DFT results

| compound | symmetry | method | result |
|---|---|---|---|
| hexagonal Au<sub>5</sub>Ag | P-62m | DFT (r2SCAN) | product of resistivity and electron mean free path along the c direction 9.877 10⁻¹⁶ Ω m² |
| tetragonal RhIn<sub>2</sub> | I4/mcm | DFT (PBEsol) | product of resistivity and electron mean free path along the c direction 14.71 10⁻¹⁶ Ω m²; polycrystalline Poisson's ratio ν (Hill average) 0.304; aggregate compressional wave velocity V<sub>P</sub> 3.990 km/s; transverse acoustic velocity v<sub>T</sub> in polycrystalline form 2.118 km/s; elastic-constant Debye temperature T<sub>D</sub> 261.6 K |